When monoclinic cobalt diarsenide (uniaxial [010] strain of -1%) is calculated with GGA-PBEsol (remark: without LO-TO splitting), the ω_max(Γ) is 336 cm⁻¹. We ran r²SCAN on FeCo2Ga in Fm-3m (+1.5% uniaxial strain along [111]) (remark: without LO-TO splitting) and found that its ω_max(Γ) is 269 cm⁻¹.